DFT results

| Compound | Space group | Method | Smaller of the donor d-orbital contribution to the VBM and the acceptor d-orbital contribution to the CBM [%] |
|---|---|---|---|
| orthorhombic MnTaO3F | Pmn21 | r2SCAN+U | 63 |